DFT results

r2SCAN+D3(BJ) gives Bi₂Y₄Se₉ in #2 (in the unit cell of Bi₂Sb₄Se₉) (remark: doubtful) an electron effective mass m* of 0.62 m₀. HLE16 predicts that ordered Cs₀.₅Rb₀.₅VN₂ in #216 has an electron effective mass m* of 0.19 m₀. HSE06 gives ordered Cs₁.₅Rb₀.₅KSb in #156 an electron effective mass m* of 0.20 m₀. r2SCAN predicts that BiLaO₃ in #15 has an electron effective mass m* of 0.64 m₀. Measurements on In2Se3 (phase not stated) find an electron mass of 0.24 m_e. r2SCAN+rVV10 predicts that In2Se3 in I41md has an electron effective mass m* of 0.24 m₀. r2SCAN gives Ca11Fe2N10 in Cm an electron effective mass m* of 3.30 m₀. r2SCAN+rVV10 gives C2H12Ga2N2 in P21/c (at 8 GPa) an electron effective mass m* of 1.15 m₀. r2SCAN+U gives MnKFr₂F₆ in #139 an electron effective mass m* of 6.70 m₀.